P vacancy in SrP3 (space group C2/m) (site 4i at 0.33 0 0.34, in the growth that favours it most) was studied in r2SCAN with HSE06 band edges (remark: further charges may be stable), where its ΔEf(q = +1) with the Fermi energy at the VBM equals 0.16 eV, its ΔEf(q = 0) with the Fermi energy at the VBM equals 1.10 eV and its ΔEf(q = -1) with the Fermi energy at the VBM equals 2.43 eV.

Within r2SCAN+rVV10 with HSE06 band edges, the Li_Cd defect in chalcopyrite CdSiSb2 (at the defect's most favorable μ limit) is found to have a ΔEf(q = 0) with the Fermi energy at the VBM of 0.84 eV and a ΔEf(q = -1) with the Fermi energy at the VBM of 0.85 eV.

Interstitial O in BiB3O6 (space group Pca21) (in the growth that favours it most) was studied in r2SCAN with HSE06 band edges, where its ΔEf(q = +2) with the Fermi energy at the VBM equals 1.16 eV, its ΔEf(q = +1) with the Fermi energy at the VBM equals 2.85 eV, its ΔEf(q = 0) with the Fermi energy at the VBM equals 4.20 eV, its ΔEf(q = -1) with the Fermi energy at the VBM equals 7.53 eV and its ΔEf(q = -2) with the Fermi energy at the VBM equals 11.19 eV.

The Ta_i defect in cubic scandia (at the defect's most favorable μ limit) was studied in r2SCAN with HSE06 band edges, where its ΔEf(q = +5) with the Fermi energy at the VBM equals -10.83 eV, its ΔEf(q = +4) with the Fermi energy at the VBM equals -8.29 eV, its ΔEf(q = +3) with the Fermi energy at the VBM equals -5.10 eV and its ΔEf(q = 0) with the Fermi energy at the VBM equals 6.16 eV.